1. Tl2TbErSe4 (space group P2/m): r²SCAN+rVV10 cell volume per atom 28.3 Å³ per atom
2. Nb<sub>2</sub>VRh<sub>9</sub> (space group P4/mmm): r²SCAN cell volume per atom 14.1 Å³ per atom
3. CsKNbVN4 (space group F-43m), 1 + 1 superlattice: SevenNet-0 (machine-learned potential) cell volume per atom 20.2 Å³ per atom
4. ordered Sn<sub>0.2</sub>Ge<sub>0.8</sub>S (space group Immm): PET-MAD-S 1.6 (machine-learned potential) cell volume per atom 20.9 Å³ per atom